Simulation summary

## Mg8RhGe2 [C2/m]
DFT (r2SCAN) results
⟨V$_{Bader}$⟩(Mg): 7.7 Å³
⟨V$_{Bader}$⟩(Rh): 59.3 Å³
⟨V$_{Bader}$⟩(Ge): 46.2 Å³

## Cu$_{8}$Sn [I4/mmm, no. 139]
DFT (r2SCAN) results
⟨V$_{Bader}$⟩(Cu): 12.1 Å³
⟨V$_{Bader}$⟩(Sn): 16.9 Å³

## Sr$_{2}$MnScO$_{6}$ [Fm-3m, no. 225]
r²SCAN+U results
⟨V$_{Bader}$⟩(Sr): 15.9 Å³
⟨V$_{Bader}$⟩(Mn): 6.3 Å³
⟨V$_{Bader}$⟩(Sc): 7.8 Å³
⟨V$_{Bader}$⟩(O): 12.7 Å³

## Sc$_{6}$AgIn$_{5}$ [P2/m, no. 10]
DFT (r2SCAN) results
⟨V$_{Bader}$⟩(Sc): 13.3 Å³
⟨V$_{Bader}$⟩(Ag): 27.4 Å³
⟨V$_{Bader}$⟩(In): 31.3 Å³